{"formula": "Ni2PtCo3Mn2", "sg": "Cmmm", "xc": "EV93", "remark": "another spin order may be lower", "net magnetic moment [μB per formula unit]": 13.23}
{"formula": "MoCs8As14O4", "sg": "C2", "xc": "r2SCAN+rVV10", "total spin moment [μB per formula unit]": 0.00}
{"formula": "MgLa2N", "sg": "Imma", "xc": "r2SCAN+rVV10", "magnetic moment per formula unit [μB]": 0.21}
{"formula": "Co2NiFe", "sg": "I4/mmm", "xc": "GGA-PBEsol", "remark": "another spin order may be lower", "magnetic moment [μB/formula unit]": 6.36}
{"formula": "MoNb5Co4Ni2", "sg": "Imm2", "xc": "r²SCAN", "remark": "another spin order may be lower", "magnetic moment [μB/formula unit]": 5.20}
{"formula": "SnNaBr3", "sg": "Cc", "xc": "r2SCAN+rVV10", "total magnetic moment [μB per formula unit]": 0.00}
{"formula": "behierite (TaBO4)", "xc": "r2SCAN+rVV10", "total magnetic moment [μB per formula unit]": 0.00}
{"formula": "Co2Ta", "sg": "Fd-3m", "xc": "r²SCAN", "magnetic moment [μB/formula unit]": 3.12}
{"formula": "InVNbTi", "sg": "F-43m", "xc": "r²SCAN", "net moment per formula unit [μB]": 1.0}
{"formula": "hexagonal NH4F", "xc": "optB86b-vdW", "total spin moment [μB per formula unit]": 0.00}
{"formula": "TiSrTeO6", "sg": "P312", "xc": "r²SCAN", "total magnetic moment per formula unit [μB]": 0.00}
{"formula": "Cs2KYCl6", "sg": "Fm-3m", "xc": "r2SCAN+rVV10", "magnetic moment [μB per formula unit]": 0.00}